Calculated properties

With DFT (r2SCAN), we obtain for Y<sub>2</sub>Rh<sub>3</sub>AuGe<sub>4</sub> (yttrium rhodium gold germanide) (space group P-4m2, #115) a principal component of the electric field gradient at the yttrium site of 3.02 ×10²¹ V/m² and an electric field gradient asymmetry η at the yttrium nucleus of 0.33.

Calculations on Rh<sub>2</sub>TaGe (rhodium tantalum germanide) (space group Cmcm, #63) with DFT (r2SCAN) yield a principal component of the electric field gradient at the germanium site of -5.13 ×10²¹ V/m², an electric field gradient asymmetry η at the germanium nucleus of 0.54, an absolute value of the nuclear quadrupole coupling constant of germanium of 24.3 MHz and a highest ν<sub>NQR</sub>(Ge) of 3.95 MHz.

Calculations on BaSn<sub>2</sub>As<sub>2</sub> (barium tin arsenide) (space group R-3m, #166) with r²SCAN+rVV10 yield a principal component of the electric field gradient at the arsenic site of -7.79 ×10²¹ V/m², an electric field gradient asymmetry η at the arsenic nucleus of 0.00, an absolute value of the nuclear quadrupole coupling constant of arsenic of 58.6 MHz and a highest ν<sub>NQR</sub>(As) of 29.3 MHz.

Calculations on Rh<sub>4</sub>Ir<sub>4</sub>Pt<sub>5</sub> intermetallic (space group I4/m, #87) with DFT (r2SCAN) yield a principal component of the electric field gradient at the rhodium site of -0.95 ×10²¹ V/m².

Calculations on La<sub>2</sub>RhAl<sub>3</sub> intermetallic (space group R-3m, #166) with DFT (r2SCAN) yield a principal component of the electric field gradient at the aluminum site of 1.30 ×10²¹ V/m², an electric field gradient asymmetry η at the aluminum nucleus of 0.34, an absolute value of the nuclear quadrupole coupling constant of aluminum of 4.62 MHz and a highest ν<sub>NQR</sub>(Al) of 1.36 MHz.

Calculations on PtSeS (space group C2/m) with r²SCAN+rVV10 yield a principal component of the electric field gradient at the selenium site of -5.99 ×10²¹ V/m², an electric field gradient asymmetry η at the selenium nucleus of 0.11, a principal component of the electric field gradient at the sulfur site of -7.05 ×10²¹ V/m², an electric field gradient asymmetry η at the sulfur nucleus of 0.04, an absolute value of the nuclear quadrupole coupling constant of sulfur of 11.8 MHz and a highest ν<sub>NQR</sub>(S) of 5.92 MHz.

Calculations on YSe<sub>2</sub> (yttrium selenide) (space group Immm, #71) with r²SCAN+rVV10 yield a principal component of the electric field gradient at the yttrium site of 1.44 ×10²¹ V/m² and an electric field gradient asymmetry η at the yttrium nucleus of 0.56.

With r²SCAN+rVV10, we obtain for Ba<sub>2</sub>InBi<sub>4</sub> intermetallic (space group I4/mmm, #139) a principal component of the electric field gradient at the barium site of 3.62 ×10²¹ V/m², an electric field gradient asymmetry η at the barium nucleus of 0.93, an absolute value of the nuclear quadrupole coupling constant of barium of 20.6 MHz, a highest ν<sub>NQR</sub>(Ba) of 11.7 MHz, a principal component of the electric field gradient at the indium site of 4.32 ×10²¹ V/m² and an electric field gradient asymmetry η at the indium nucleus of 0.00.

With DFT (r2SCAN), we obtain for La2MgAg (space group P4/mmm) a principal component of the electric field gradient at the lanthanum site of 3.93 ×10²¹ V/m², an electric field gradient asymmetry η at the lanthanum nucleus of 0.68, an absolute value of the nuclear quadrupole coupling constant of lanthanum of 19.6 MHz, a highest ν<sub>NQR</sub>(La) of 3.99 MHz, a principal component of the electric field gradient at the magnesium site of -0.33 ×10²¹ V/m² and an electric field gradient asymmetry η at the magnesium nucleus of 0.00.

Calculations on Mg<sub>2</sub>TiO<sub>4</sub> (magnesium titanium oxide) (space group Pbam, #55) with DFT (r2SCAN) yield a principal component of the electric field gradient at the magnesium site of 1.43 ×10²¹ V/m², an electric field gradient asymmetry η at the magnesium nucleus of 0.67, an absolute value of the nuclear quadrupole coupling constant of magnesium of 6.88 MHz, a highest ν<sub>NQR</sub>(Mg) of 1.92 MHz, a principal component of the electric field gradient at the titanium site of 1.94 ×10²¹ V/m² and an electric field gradient asymmetry η at the titanium nucleus of 0.16.

With DFT (r2SCAN), we obtain for Ca2Ni16Ga (space group R3m) a principal component of the electric field gradient at the gallium site of 0.58 ×10²¹ V/m², an electric field gradient asymmetry η at the gallium nucleus of 0.00, an absolute value of the nuclear quadrupole coupling constant of gallium of 2.40 MHz and a highest ν<sub>NQR</sub>(Ga) of 1.20 MHz.

Calculations on C20H20CuF6N4P (space group I-4) with r²SCAN+rVV10 yield a principal component of the electric field gradient at the nitrogen site of -7.16 ×10²¹ V/m², an electric field gradient asymmetry η at the nitrogen nucleus of 0.26, an absolute value of the nuclear quadrupole coupling constant of nitrogen of 3.54 MHz, a highest ν<sub>NQR</sub>(N) of 2.88 MHz, a principal component of the electric field gradient at the copper site of 0.85 ×10²¹ V/m² and an electric field gradient asymmetry η at the copper nucleus of 0.00.

Calculations on Na<sub>2</sub>CaUO<sub>4</sub> (sodium calcium uranium oxide) (space group P2/m, #10) with r²SCAN+U yield a principal component of the electric field gradient at the calcium site of 2.52 ×10²¹ V/m², an electric field gradient asymmetry η at the calcium nucleus of 0.41, an absolute value of the nuclear quadrupole coupling constant of calcium of 2.49 MHz and a highest ν<sub>NQR</sub>(Ca) of 0.524 MHz.

Calculations on AgCu<sub>2</sub>SiS<sub>4</sub> (space group I-42m, #121) with DFT (r2SCAN) yield a principal component of the electric field gradient at the silver site of 5.27 ×10²¹ V/m², an electric field gradient asymmetry η at the silver nucleus of 0.00, a principal component of the electric field gradient at the copper site of -0.37 ×10²¹ V/m², an electric field gradient asymmetry η at the copper nucleus of 0.00, an absolute value of the nuclear quadrupole coupling constant of copper of 1.97 MHz and a highest ν<sub>NQR</sub>(Cu) of 0.987 MHz.

Calculations on Ce<sub>4</sub>SiBr<sub>6</sub> (space group Pbam, #55) with r²SCAN+U yield a principal component of the electric field gradient at the silicon site of -0.54 ×10²¹ V/m² and an electric field gradient asymmetry η at the silicon nucleus of 0.33.

With DFT (r2SCAN), we obtain for CaMg3 (space group P63/mmc) a principal component of the electric field gradient at the calcium site of 0.82 ×10²¹ V/m², an electric field gradient asymmetry η at the calcium nucleus of 0.00, an absolute value of the nuclear quadrupole coupling constant of calcium of 0.813 MHz, a highest ν<sub>NQR</sub>(Ca) of 0.174 MHz, a principal component of the electric field gradient at the magnesium site of 0.50 ×10²¹ V/m² and an electric field gradient asymmetry η at the magnesium nucleus of 0.27.